At the HSE06 hybrid DFT level, the copper magnesium iron oxide Cu3MgFe4O12 (Im-3) shows a largest unsigned sphere-projected magnetic moment among iron sites of 3.87 μB.
At the r2SCAN meta-GGA level, Zr3Ga3Al intermetallic (C2/m) shows an average formation energy E_f for a vacancy set of 1.87 eV.
At the r2SCAN meta-GGA level, TiPt3Cu2 intermetallic (Cmmm) shows a reflectivity at 450 nm of 61 %, a reflectivity at 550 nm of 62 %, a reflectivity at 633 nm of 56 % and a reflectivity at 650 nm of 57 %.
According to r²SCAN+U, BiMnO6Sb (P42nm) has a Vzz(Bi) of 14.9 ×10²¹ V/m², a (Vxx − Vyy)/Vzz at the Bi site of 0.18, a size of the Bi NMR quadrupolar coupling CQ of 153 MHz, a highest nuclear quadrupole resonance frequency of bismuth of 25.4 MHz, a Vzz(Mn) of 3.07 ×10²¹ V/m² and a (Vxx − Vyy)/Vzz at the Mn site of 0.47.